Simulation summary

Rb$_2$Y$_2$BiO$_6$ (C2/m, No. 12) | r2SCAN shifted to the HSE06 gap | calculated onset above band gap 1.68 eV | onset of direct absorption at 10 per μm 2.76 eV | direct absorption at 589 nm 0.00 per μm | efficiency of an ideal solar cell 0.5 μm thick by direct absorption 2.6 %
Sc3P2Bi (P63/mmc) | PET-OMat-S (machine-learned potential) (remark: without LO-TO splitting) | top optical phonon 339 cm-1
GaSiSe (R$\bar{3}$m, No. 166), calculated at 300 K | r2SCAN+rVV10 | median speed (heat carriers along the worst direction) 1.4 km/s | median lifetime (heat carriers along the worst direction) 110 ps
OsGe2 (C2/m) | HSE06 + spin-orbit coupling | undoped conductivity over relaxation time (300 K) 0.059 ×10¹⁸ per Ω m s | undoped conductivity over relaxation time (600 K) 1.2 ×10¹⁸ per Ω m s | undoped conductivity over relaxation time (900 K) 4.3 ×10¹⁸ per Ω m s
Y2CF2 (P-3m1) | DFT (r2SCAN) | calculated least direct gap 1.59 eV
BeCN2 (I-4m2) | G0W0@r2SCAN | calculated band gap by G0W0 6.54 eV
Nb$_{12}$N$_{13}$ (I$\bar{4}$m2, No. 119) | DFT (r2SCAN) | net moment 0.00 μB/atom
silver thioarsenate (Pmn2$_1$, No. 31), P at the S position ($\mathrm{P_{S}}$), 4b (0.23 0.66 0.58), allowed μ$_i$ giving the lowest defect E$_{form}$ | r2SCAN with HSE06 band edges (remark: further charges may be stable) | formation energy with Fermi level at valence band top (charge 0) 2.59 eV | formation energy with Fermi level at valence band top (charge -1) 3.58 eV
ordered Ti$_{0.75}$Hf$_{0.25}$C (Cmmm, No. 65), (001) in-plane biaxial strain of -1% | DFT (r2SCAN) | density of states within about 0.2 eV of the Fermi level 0.129 states/eV per atom | energy relative to the unstrained cell 4.036 meV/atom | mean in-plane stress, positive in tension -5.899 GPa
Zr5Zn (P-62m) | OFR2 | density of states within about 0.2 eV of the Fermi level 0.936 states/eV per atom
Y2Ga2Sn (Cmmm) | DFT (r2SCAN) | unscreened plasma energy of free electrons 3.49 eV | least unscreened plasma energy over polarisations 3.10 eV | lowest plasmon 14.02 eV | plasmonic quality −ε1/ε2 at 633 nm 0.07 | sunlight absorbed by an opaque piece 44 % | daylight through a 10 nm film 28 %
K3BiTe3 (P213), (201) surface | r2SCAN+rVV10 | surface energy 0.33 J/m2
MgY$_3$N (Pm$\bar{3}$m, No. 221), (001) in-plane biaxial strain of -1.5% | hybrid DFT (HSE06) | lowest optical phonon at the zone centre (negative if imaginary) 114.8 cm⁻¹
Zn$_2$V$_4$O$_9$ (C2/c, No. 15) | Meep, on r2SCAN+U with the gap of HSE06 | wire-grid extinction ratio at 248 nm 18.0 dB | wire-grid transmittance at 248 nm 54 %
PdTe$_5$ (P2/m, No. 10) | r2SCAN+rVV10 | energy of formation -0.14 eV/atom
alpha-vanadium(IV) oxide sulfate (001) (P4/n, No. 85), top layer O, then 4 O | r2SCAN+U+rVV10 | surface energy 0.32 J/m2